Computed values

Q: What does r2SCAN+rVV10 shifted to the HSE06 gap give for Pb$_3$Po$_2$I$_2$ (space group #12)?
A: The static refractive index n(0) is 3.64, the electronic dielectric constant is 13.3, the optical constant n at 589 nm is 5.28, the static electronic birefringence is 0.765, the birefringence at 589 nm is 2.237 and the optical absorption edge at 1 μm⁻¹ (direct transitions only) is 1.31 eV.

Q: What does r2SCAN+rVV10 give for BiRuO$_5$ (space group #1)?
A: The hull distance is 159 meV per atom, the cohesion energy is 4.28 eV per atom, the ρ is 5.87 g/cm^3 and the E$_{form}$ (SOC) is -0.856 eV per atom.

Q: What does DFT (r2SCAN) give for Sr2Pt4CuSb3 (space group P-4m2)?
A: The lightness in the CIE L*a*b* color space is 75, the colour parameter a* is 2, the CIELAB b* is -1 and the C* is 2.

Q: What does N12 give for PbCdSn2Se4 (space group Pmmm) (remark: without LO-TO splitting)?
A: The maximum zone-center phonon frequency (no LO-TO splitting) is 140 cm^-1.

Q: What does DFT (r2SCAN) give for FeNi$_5$Al$_2$(201) (space group #55)?
A: The specific surface energy is 2.08 J/m2.

Task: estimate the DFT (r2SCAN) result for Na$_2$PdIn$_2$O$_6$ (space group #12).
Answer: heat of formation -1.50 eV per atom

Task: estimate the DFT (r2SCAN) result for YVO$_2$(SeO$_3$)$_2$ (space group #39).
Answer: m$_e$* along b 0.96 m_e

Task: estimate the r2SCAN+rVV10 shifted to the HSE06 gap result for La$_2$SiBr$_2$ (space group #164).
Answer: n(E ⊥ c) at 589 nm 2.08 and n (E ∥ c, λ = 589 nm) 3.06

Q: What does DFT (r2SCAN) give for K2MoO4 (space group C2/m)?
A: The elastic constant C$_{11}$ is 63.0 GPa, the elastic constant C$_{12}$ is 20.6 GPa, the elastic constant C$_{13}$ is 21.1 GPa, the elastic constant C$_{22}$ is 50.8 GPa, the elastic constant C$_{23}$ is 14.4 GPa and the elastic constant C$_{33}$ is 75.4 GPa.

Q: What does optB88-vdW give for Hf$_2$V$_2$C$_3$N (space group #166) (remark: doubtful: it includes the strain energy of another functional's geometry)?
A: The heat of formation is -1.01 eV per atom.

Q: What does Boltzmann equation in PET-OMat, on a structure that the potential relaxed and DFT didn't give for KFePt$_2$O$_6$ (space group #162) (temperature: 300)?
A: The relative coherence contribution to the lattice thermal conductivity at 300 K (BTE, machine-learned potential) is 2.98 %, the relative contribution of four-phonon processes to the scattering of heat-carrying modes at 300 K, from the Boltzmann transport equation with a machine-learned potential is 6.8 %, the MFP below which phonons contribute 50% of κ$_{lat}$ at 300 K (ML potential, BTE) is 21.2 nm, the a-axis lattice thermal conductivity at 300 K (BTE, machine-learned potential) is 9.98 W/(m K), the b-axis lattice thermal conductivity at 300 K (machine-learned interatomic potential, phonon BTE) is 9.98 W/(m K) and the κ$_L$,c(300 K) from MLIP + phonon BTE is 1.14 W/(m K).

Task: estimate the r2SCAN+rVV10 result for Sn$_5$Te$_4$ (space group #164).
Answer: average volume per atom 31.2 Å^3/atom

Task: estimate the PET-OMat-S (machine-learned potential) result for Cu3Au-type Pt$_3$Sn(111) (11.6-Å-thick slab).
Answer: specific surface energy 1.10 J/m2

Q: What does r2SCAN+U+rVV10 give for the (010) surface of CoCl2·H2O (space group Pna21) (ending in H over O)?
A: The site-projected magnetic moment of the outermost Co atoms is 2.59 Bohr magnetons.

Task: estimate the DFT (r2SCAN) result for RbLiSiF$_6$ (space group #149).
Answer: energy spacing of the two uppermost valence bands 0.00 eV

Q: What does r2SCAN+rVV10 with HSE06 band edges give for a Se antisite on the Cd site (Se$_\text{Cd}$) in cadmoselite (cadmium selenide) (remark: further charges may be stable)?
A: The E$_{ZPL}$ (electron capture, initial charge +1) is 1.14 eV, the Franck–Condon relaxation energy on electron trapping by the +1 charge state is 0.51 eV, the mean phonon energy of the q → q − 1 electron-capture transition with q = +1 is 19 meV, the lower bound to the Huang-Rhys S factor for electron capture at a centre in charge state +1 is 27.2, the classical CC-diagram barrier to nonradiative electron trapping by a defect of charge +1 is 0.20 eV and the emission peak energy for radiative electron capture in charge state +1 is 0.63 eV.